First-principles data

According to HSE06, GaAlAsSb (11-20) [No. 160] (d_slab = 8.4 Å) has a theoretical E_gap of 1.4 eV. At the HSE06 level, BaLaAuTe3 [Cmcm] shows a theoretical E_gap of 1.4 eV. According to HSE06, Ag7MgF12 [No. 148] has a theoretical E_gap of 0.0 eV. According to HSE06, RbNpCl4 [No. 15] has a theoretical E_gap of 1.5 eV.